Computed values

Electrons in GaCd₂CuTe₄ (I4̄2m) was studied in r²SCAN + spin-orbit coupling (remark: The undoped crystal's own electrons and holes change the coefficient by 10 μV/K or more up to 10¹⁸ per cm³ at 900 K, and the second set's often at heavier doping and lower temperature too. Those values hang on the gap, and on giving electrons and holes the same relaxation time. r2SCAN usually makes a gap too narrow. HSE06 gives these bands a gap of 1.09 eV), where its highest power factor over relaxation time (with a coefficient of at least 100 microvolt per K, 300 K) equals 1.1 ×10¹⁰ W/(m K² s) and its highest power factor over relaxation time (with a coefficient of at least 100 microvolt per K, 600 K) equals 12 ×10¹⁰ W/(m K² s). Holes in Al₄ZnAs₄Se (R3m) was studied in HSE06 + spin-orbit coupling, where its highest power factor over relaxation time (with a coefficient of at least 100 microvolt per K, 300 K) equals 2.9 ×10¹⁰ W/(m K² s) and its highest power factor over relaxation time (with a coefficient of at least 100 microvolt per K, 600 K) equals 13 ×10¹⁰ W/(m K² s).